Computed values

NiV₂Se₆ (C2/m, monoclinic) was studied in r²SCAN+rVV10, where its interband ε2 (3 eV) equals 14 and its interband ε2 (5 eV) equals 7.8.

Within DFT (r2SCAN), Mg₄Ru₂GeSi (P-6m2, hexagonal) is found to have an interband ε2 (0.5 eV) of 21, an interband ε2 (0.75 eV) of 11, an interband ε2 (1 eV) of 13, an interband ε2 (1.25 eV) of 20, an interband ε2 (1.5 eV) of 17 and an interband ε2 (2 eV) of 9.9.

Sc₂CuAl₉ (P4/mmm, tetragonal) was studied in DFT (r2SCAN), where its interband ε2 (0.5 eV) equals 72, its interband ε2 (0.75 eV) equals 56, its interband ε2 (1 eV) equals 46, its interband ε2 (1.25 eV) equals 44, its interband ε2 (1.5 eV) equals 57 and its interband ε2 (2 eV) equals 36.

Within DFT (r2SCAN), Li₂Au₅Cd (I4/mmm, tetragonal) is found to have an interband ε2 (3 eV) of 6.5 and an interband ε2 (5 eV) of 4.3.

Ca₂Au₃Ga₄Sn (P-4m2, tetragonal) was studied in DFT (r2SCAN), where its interband ε2 (3 eV) equals 13 and its interband ε2 (5 eV) equals 5.2.

Within DFT (r2SCAN), Mg2Rh5GeSi2 (P4/mbm) is found to have an interband ε2 (3 eV) of 12 and an interband ε2 (5 eV) of 8.3.

Within DFT (r2SCAN), Ta₃Nb₂Ir (Cmmm, orthorhombic) is found to have an interband ε2 (0.5 eV) of 86, an interband ε2 (0.75 eV) of 69, an interband ε2 (1 eV) of 54, an interband ε2 (1.25 eV) of 42, an interband ε2 (1.5 eV) of 36 and an interband ε2 (2 eV) of 27.

Within DFT (r2SCAN), Sc₃IrGa₂AlGe₂ (Amm2, orthorhombic) is found to have an interband ε2 (0.5 eV) of 16, an interband ε2 (0.75 eV) of 6.3, an interband ε2 (1 eV) of 9.5, an interband ε2 (1.25 eV) of 21, an interband ε2 (1.5 eV) of 18 and an interband ε2 (2 eV) of 20.